Calculated properties

CoRuY$_4$ (I422) by PET-OMat-S (machine-learned potential) => volume of the unit cell (Z = 2) 286.6 Å³, volume per atom 23.88 Å³
As$_5$BIn$_4$ (I$\bar{4}$) by PBE0 => cell volume V (20 atoms) 490.2 Å³
ErPt$_3$ (Pm$\bar{3}$m) by revPBE+D3 => volume of the unit cell (4 atoms) 65.44 Å³
Ag$_2$Na$_2$SeTe (P4mm) by r2SCAN meta-GGA => unit cell volume 142.1 Å³, number of formula units Z 1
CoGe$_4$NiPd$_2$ (Pm) by DFT (PBE) => cell volume V (8 atoms) 122.2 Å³
S$_2$SeSn$_2$Te (Pm) by r2SCAN+D3(BJ) => cell volume V 157.5 Å³, number of formula units Z 1, volume per atom 26.25 Å³
AgAl$_3$Ba$_2$Cd$_4$ (P$\bar{4}$m2) by DFT (PBEsol) => volume of the unit cell (Z = 1) 251.0 Å³
CuAl (Cmcm) by DFT (PBEsol) => unit cell volume 107.4 Å³, number of formula units Z 4
CaN$_4$Ti$_3$ (Pm$\bar{3}$m) by r2SCAN+rVV10 => volume of the conventional unit cell 82.72 Å³, number of formula units Z 1
Al$_2$As$_2$BP (Imm2) by PET-OMAD-S (machine-learned potential) => cell volume V 223.1 Å³, number of formula units Z 2, volume per atom 18.59 Å³
PtSn3Se4S4 (P-3m1) by r2SCAN+rVV10 => cell volume V 565.4 Å³, number of formula units Z 2
B$_2$CSe (I$\bar{4}$2d) by DFT (PBEsol) => unit cell volume (16 atoms) 155.4 Å³
Ca2AlTaO6 (Fm-3m) by SevenNet-0+D3(BJ) (machine-learned potential) => conventional cell volume (40 atoms) 454.9 Å³
Ca2Cu(PO4)2 (C2/m) by r2SCAN+U => unit cell volume 333.3 Å³, number of formula units Z 2
L10 HgPt by revPBE => conventional cell volume 36.82 Å³, number of formula units Z 1
S$_5$Se$_3$Sn$_4$ (Cm) by DFT (PBE) => unit cell volume 623.0 Å³, number of formula units Z 2, volume per atom 25.96 Å³
CuAu-ordered GaInSb$_2$ by PBE+D3 => volume of the conventional unit cell 129.6 Å³, number of atoms in the cell 4
orthorhombic Ce-Co-Ni compound CeCo2Ni3 (Cmmm) by r2SCAN meta-GGA => cell volume (Z = 2) 163.1 Å³
Si2GeSn (R3m) by DFT (PBE) => volume of the unit cell (hexagonal axes) 297.5 Å³, number of formula units Z 3, volume per atom 24.79 Å³
ScTaNb2Mn2 (Imm2) by revPBE => unit cell volume 200.5 Å³, number of atoms in the cell 12
wurtzite SeZn (P6$_3$mc) by MS2 => unit cell volume 90.35 Å³, number of formula units Z 2
Au$_4$Ge$_4$LaNp (Cmmm) by PBEsol+D3(BJ)-ATM => cell volume (Z = 2) 379.7 Å³
Al$_2$Co$_3$Rh$_3$ (Pm) by r2SCAN meta-GGA (remark: doubtful: the cell isn't fully relaxed) => conventional cell volume 101.7 Å³, number of atoms in the cell 8
NiP2 (Pnnm) by DFT (PBE) => volume of the conventional unit cell (6 atoms) 83.63 Å³
MgZn2O3 (P3m1) by PET-OMAD-S+D3(BJ) (machine-learned potential) => cell volume 69.69 Å³, number of formula units Z 1, volume per atom 11.62 Å³
KTlMn2Br6 (C2/c) by r2SCAN+U+rVV10 => unit cell volume 1317 Å³, number of formula units Z 4, volume per atom 32.93 Å³
Be$_2$Mg$_2$OTe$_3$ (P$\bar{4}$m2) by r2SCAN meta-GGA => volume of the conventional unit cell (8 atoms) 178.0 Å³, volume per atom 22.25 Å³
GePbSe$_2$ (Pm) by r2SCAN+rVV10 => cell volume (4 atoms) 108.0 Å³
La3Ag3Ga6Al2In (F222) by r2SCAN meta-GGA => unit cell volume (60 atoms) 1254 Å³
rock salt SeSr (Fm$\bar{3}$m) by HSE06 hybrid DFT => unit-cell volume 247.1 Å³, number of formula units Z 4
Cu$_2$InMg$_6$ (Immm) by r2SCAN meta-GGA => cell volume (36 atoms) 709.9 Å³
Fe2Ni (P-3m1) by DFT (PBE) => unit cell volume 34.68 Å³, number of atoms in the cell 3, volume per atom 11.56 Å³